DFT results

DFT-r2SCAN predicts that a (001) slab of orthorhombic PN2H (phospham) [P212121, no. 19] (outermost layer H, subsurface N and P, from the bulk band edges) has a surface ionization energy of 7.21 eV.

DFT-r2SCAN gives the (010) triclinic Sr2CrN3 surface [P-1, no. 2] (outermost layer Sr, subsurface N, from the bulk band edges) (remark: The ionisation energy lies outside the usual range, so it may be wrong) a surface ionization energy of 1.53 eV.

DFT-HSE06 predicts that the (011) triclinic ordered AgCd0.5Zn1.5GaS4 surface [P1, no. 1] (outermost layer AgS, subsurface CdS, from the bulk band edges) has a surface ionization energy of 6.59 eV.

DFT-HSE06 predicts that the (111) monoclinic TiSnO3 surface [P21/m, no. 11] (outermost layer Sn (out of SnO), subsurface O, O, O (out of SnO) and Ti, from the bulk band edges) has a surface ionization energy of 5.58 eV.

DFT-HSE06 predicts that the (110) orthorhombic Sr5Al2As6 surface [Pbam, no. 55] (outermost layer Al, subsurface As, from the bulk band edges) has a surface ionization energy of 4.52 eV.

r2SCAN+rVV10 gives the (0001) rhombohedral Sb2Te2S surface [R-3m, no. 166] a surface ionization energy of 5.01 eV.

DFT-r2SCAN gives the (100) orthorhombic Cd2ZnO3 surface [Imm2, no. 44] a surface ionization energy of 5.75 eV.

r2SCAN+rVV10 gives a (10-12) slab of hexagonal RbMgCl3 (rubidium magnesium chloride) [P63/mmc, no. 194] (outermost layer a half-occupied layer of Cl, subsurface Mg, from the bulk band edges) a surface ionization energy of 7.77 eV.